At the r²SCAN+rVV10 level, C5H10Cl3MoO2 [P-1] shows a bulk modulus K of 12 GPa.

According to DFT (r2SCAN), Mg11Zn4InS16 [I-42m, no. 121] has a ΔEf of -1.37 eV per atom.

According to r²SCAN+rVV10, C3H10Cd2N2Se2 [Cmc21] has an electron effective mass along [001] of 0.36 m₀, an electron effective mass along b of 0.39 m₀ and an effective electron mass in the a direction of 6.2 m₀.

According to r²SCAN+rVV10, LaAl [Cmcm, no. 63] has a cohesive energy of 4.45 eV per atom.

According to DFT (r2SCAN), Sc6FeSb2 [P-62m, no. 189] has a m(Fe) of 2.38 μ_B.

At the DFT (r2SCAN) level, ErLuAg2O4 [P-3m1, no. 164] shows a valence-band hole effective mass within the ab plane of 1.8 m₀ and a mh* (∥ c) of 7.4 m₀.

According to DFT (PBEsol), HgCd3Te4 [Amm2, no. 38] has an average volume per atom of 34.2 Å3/atom.

At the vdW-DF-cx level, VNi2Al [P4/mmm] shows a DOS near EF (about ±0.2 eV) of 0.927 states/eV per atom and an average Fermi velocity of 3.219 10⁵ m/s.

According to hybrid DFT (HSE06), GeSeS [I2_12_12_1, no. 24] has a computed minimum direct band gap of 3.00 eV.

According to DFT (r2SCAN), RbLiCrO4 [P31c] has a √⟨u_c²⟩ of O at 298 K of 0.164 Å and a r.m.s. amplitude of thermal vibration of O transverse to the c-axis at T = 298 K of 0.156 Å.

According to r²SCAN+rVV10, Y8GaTe4S3 [R-3m, no. 166] has an elastic modulus c11 of 133 GPa, an elastic modulus c12 of 36.6 GPa, an elastic modulus c13 of 53.0 GPa, an elastic modulus c33 of 125 GPa, an elastic modulus c44 of 61.8 GPa and an elastic modulus c14 of -22.9 GPa.

At the DFT (r2SCAN) level, Ti6InGa [Pm-3, no. 200] (remark: metallic, and in good metals electrons carry most of the heat) shows a minimum lattice thermal conductivity of 1.0 W/(m·K).